Simulation summary

| Formula | Space group | Theory | Remark | Total energy per atom referenced to the zinc-blende (B3) structure [meV per atom] |
|---|---|---|---|---|
| silicon carbide | P-6m2, #187 | TPSS | doubtful: it includes the strain energy of another functional's geometry | 1334 |